We ran r²SCAN+rVV10 on YSiTe3 (P-31m) (for T = 600 K) and found that its Λ_median of heat-carrying phonons is 25 nm, its median group velocity of heat-carrying phonons is 1.7 km/s and its median τ of heat-carrying phonons is 12 ps.

We ran r²SCAN+SOC on electrons in the conduction band of Bi2In2Se5 (P-3m1) (remark: The undoped crystal's own electrons and holes change the coefficient by 10 μV/K or more up to 10²¹ per cm³ at 300 K, up to 10²¹ at 600 K and up to 10²¹ at 900 K, and the second set's often at heavier doping and lower temperature too. Those values, of which some even have their sign reversed, hang on the overlap, and on giving electrons and holes the same relaxation time. r2SCAN can close a real gap. HSE06 gives these bands no gap) and found that its S (300 K, doping 1e+18 cm⁻³) is 6 μV K⁻¹, its S (300 K, doping 1e+19 cm⁻³) is 6 μV K⁻¹, its S (300 K, doping 1e+20 cm⁻³) is 1 μV K⁻¹ and its S (300 K, doping 1e+21 cm⁻³) is -28 μV K⁻¹.

When interstitial Ta in 4H-SiC (P63mc) is calculated with r²SCAN with HSE06 band edges, the unpaired-spin count for q = +5 is 0.00, the unpaired-spin count for q = +4 is 1, the unpaired-spin count for q = +3 is 0.00, the unpaired-spin count for q = +2 is 1, the unpaired-spin count for q = 0 is 1 and the unpaired-spin count for q = -1 is 0.00.

We ran r²SCAN+rVV10 on I-42d ZnSnAs2(101) on I-42d ZnGeAs2(101), fit 2 and found that its work of separation is 1.68 J/m², its closest approach of atoms across the junction is 2.42 Å and its interfacial dipole is -0.06 eV.

We ran r²SCAN on Pd7SnBi2P2 (I4/mmm) and found that its shortest Pd–P bond length is 2.30 Å, its shortest Pd–Sn bond length is 2.79 Å and its shortest Pd–Bi bond length is 2.84 Å.

When Rb2LiCrO4 (Fddd) is calculated with r²SCAN+U, the rubidium 4p occupation number per atom is 6.0, the centre of gravity of the occupied Rb 4p states with respect to the top of the valence band is -11.51 eV, the chromium 3d occupation number per atom is 4.0, the centre of gravity of the occupied Cr 3d states with respect to the top of the valence band is -5.01 eV, the oxygen 2p occupation number per atom is 5.0 and the centre of gravity of the occupied O 2p states with respect to the top of the valence band is -3.88 eV.

When monoclinic CaGe2O5 (-3% uniaxial deformation along [010]) is calculated with rigid-ion Morse (force field), the E_strain is 7.447 meV atom⁻¹ and the uniaxial tensile stress (negative in compression) is -6.495 GPa.

We ran r²SCAN+rVV10 on AgAlSnSe4 (I-4) and found that its bulk elastic modulus is 35 GPa.

We ran Boltzmann equation in r²SCAN on Ca3Ge2O7 (Cmc21) and found that its relative coherence contribution to the lattice thermal conductivity at 300 K (BTE, r2SCAN) is 18.35 %, its ratio of maximum to minimum directional lattice thermal conductivity at 300 K from the Boltzmann transport equation with the r2SCAN functional is 1.15, its κ_lat along the lowest-conductivity axis (T = 300 K, BTE, r²SCAN) is 4.50 W/(m·K), its average frequency-normalised phonon linewidth at 300 K (Boltzmann transport, r2SCAN) is 2.70 %, its directionally averaged lattice thermal conductivity κL at 300 K from the r2SCAN phonon BTE is 4.89 W/(m·K) and its r2SCAN orientationally averaged lattice thermal conductivity κ_lat for 20 nm grains at 300 K is 2.66 W/(m·K).

We ran r²SCAN+rVV10 on Cd4ZnSe2Te3 (Imm2) and found that its cell volume per atom is 30.7 Å³/atom.

When NaNi2RuO6 (R3) is calculated with r²SCAN+U, the energy above the convex hull is 102 meV atom⁻¹ and the calculated density is 5.46 g/cm^3.

We ran r²SCAN+SOC on a (110) slab of HfTiTaPd (P4mm) (9.1 Å thick) and found that its electron work function is 4.16 eV.

When Be2MnO3 (Pna21) is calculated with r²SCAN+U, the maximum local magnetic moment is 3.99 μ_B, the magnetization is 0.00 T and the energetic preference for ferromagnetism over the lowest-lying alternative ordering is -102 meV per magnetic atom.

We ran r²SCAN+rVV10 on Pm-3m LaCd(110) on Imma Ca3GeO(121) (remark: this method failed a lab check: work of separation) and found that its work of separation is 1.16 J/m².

We ran HSE06 on a (310) slab of CaPd3Ti4O12 (Im-3) (O-terminated, with 2 Ti (out of Pd2Ti2) and O beneath, from the bulk band edges) and found that its surface ionization energy is 6.01 eV.

When Rb2MnU3O11 (R-3c) is calculated with r²SCAN+U, the formation enthalpy is -2.96 eV atom⁻¹.

When Ba2AgInTe4 (I-42m) is calculated with r²SCAN+rVV10, the cell volume per atom is 32.9 Å³/atom.

When Pd9Au2Bi4 (P-3m1) is calculated with r²SCAN, the average Bader volume of Pd is 17.1 Å^3, the average Bader volume of Au is 20.5 Å^3 and the average Bader volume of Bi is 20.0 Å^3.

We ran r²SCAN+rVV10 on Mo2TeSe3 (Pm) and found that its ε2^inter(3 eV) is 12 and its ε2^inter(5 eV) is 11.

We ran r²SCAN on CeFe4Al8 (I4/mmm) and found that its aluminum 3p occupation number per atom is 2.2 and its occupied Al 3p band centre relative to EF is -3.65 eV.

When Na2Mg(SO3)2·2H2O (P-1) is calculated with r²SCAN+rVV10, the m*_DOS,h is 23 m₀, the effective DOS Nv (T = 300 K) is 2.8e+21 per cm³ and the splitting of the top two valence bands is 0.13 eV.

We ran r²SCAN on HfTa2ReOsB2 (Amm2) and found that its energy relative to competing phases is 63 meV atom⁻¹ and its density of states at the Fermi level is 0.24 per eV per atom.

When CaBeSe2 (I-42d) is calculated with r²SCAN, the calculated density is 3.88 g/cm^3, the energy relative to competing phases is 193 meV atom⁻¹ and the energy of cohesion is 4.17 eV atom⁻¹.

When C16H12N2O4PbS (P-1) is calculated with r²SCAN+rVV10, the Vzz at the Pb nucleus is -19.8 ×10²¹ V/m², the η of the EFG at Pb is 0.68, the Vzz at the S nucleus is -27.4 ×10²¹ V/m², the η of the EFG at S is 0.58, the absolute value of the nuclear quadrupole coupling constant of sulfur is 46.0 MHz and the S NQR frequency ν_NQR (highest line) is 24.3 MHz.